{"compound": "K2CuVSe4", "space_group": "Fddd", "method": "r2SCAN with spin–orbit coupling", "remark": "The undoped crystal's own electrons and holes change the coefficient by 10 μV/K or more up to 10¹⁸ per cm³ at 900 K, and the second set's often at heavier doping and lower temperature too. Those values hang on the gap, and on giving electrons and holes the same relaxation time. r2SCAN usually makes a gap too narrow", "undoped Seebeck coefficient (600 K) [μV/K]": 307, "undoped Seebeck coefficient (900 K) [μV/K]": 276}
{"compound": "copper indium molybdenum oxide CuInMo2O8", "space_group": "C2/c, No. 15", "method": "r2SCAN with spin–orbit coupling", "remark": "The undoped crystal's own electrons and holes change the coefficient by 10 μV/K or more up to 10¹⁹ per cm³ at 600 K and up to 10²⁰ at 900 K, and the second set's often at heavier doping and lower temperature too. Those values, of which some even have their sign reversed, hang on the gap, and on giving electrons and holes the same relaxation time. r2SCAN usually makes a gap too narrow. HSE06 gives these bands a gap of 1.18 eV", "undoped Seebeck coefficient (300 K) [μV/K]": -215, "undoped Seebeck coefficient (600 K) [μV/K]": -178, "undoped Seebeck coefficient (900 K) [μV/K]": -146}